DFT results

We ran r2SCAN+rVV10 on CoSi2 (111) covered by In (101) and found that its work of separation (WoS) is 1.76 J m-2, its shortest interfacial contact distance is 2.60 Å and its contact potential difference Φ(In) − Φ(CoSi2) is -1.25 eV.
When CuAlS2 (101) covered by BaPd (010) is calculated with r2SCAN+rVV10 (remark: this method failed a lab check: work of separation), the work of separation (WoS) is 1.09 J m-2.
When Fm-3m SrO(100) on Fm-3m KF(100), fit 2 is calculated with r2SCAN+rVV10, the work of separation (WoS) is 0.265 J m-2, the shortest interfacial contact distance is 2.89 Å and the interfacial dipole is 0.866 eV.
We ran r2SCAN+rVV10 on Lu2O3 (110) covered by InGaAs2 (112) [zincblende (110)] and found that its work of separation (WoS) is 0.69 J m-2, its shortest interfacial contact distance is 1.96 Å and its interfacial dipole is 1.65 eV.
We ran r2SCAN+rVV10 on YNi2 (111) covered by Pt (111) and found that its work of separation (WoS) is 4.77 J m-2, its shortest interfacial contact distance is 2.46 Å and its contact potential difference Φ(Pt) − Φ(YNi2) is 2.58 eV.
When MgO (100) covered by SrMg (100) is calculated with r2SCAN+rVV10 (remark: this method failed a lab check: work of separation), the work of separation (WoS) is 0.781 J m-2.
We ran r2SCAN+rVV10 on Si (110) covered by CaZnF4 (001), fit 3 and found that its work of separation (WoS) is 1.04 J m-2, its shortest interfacial contact distance is 1.67 Å and its interfacial dipole is 0.367 eV.
When CdCN2 (01-12) covered by Y3GaO6 (110) is calculated with r2SCAN+rVV10, the work of separation (WoS) is 1.12 J m-2, the shortest interfacial contact distance is 2.31 Å and the interfacial dipole is -0.710 eV.
When cubic ZnS (110) covered by Rh (110) is calculated with r2SCAN+rVV10 (remark: this method failed a lab check: work of separation), the work of separation (WoS) is 2.38 J m-2.
When Pm-3m Fe4N(100) on I-42d CuBSe2(101) is calculated with r2SCAN+rVV10 (remark: this method failed a lab check: work of separation), the work of separation (WoS) is 2.61 J m-2.
We ran r2SCAN+rVV10 on Pnma NiGe(001) on P63mc GaN(11-20) (remark: this method failed a lab check: work of separation) and found that its work of separation (WoS) is 2.00 J m-2.
We ran r2SCAN+rVV10 on Pcca BiGaO3(010) on R-3m MgB9N(0001) and found that its work of separation (WoS) is 1.21 J m-2, its shortest interfacial contact distance is 1.39 Å and its interfacial dipole is -1.68 eV.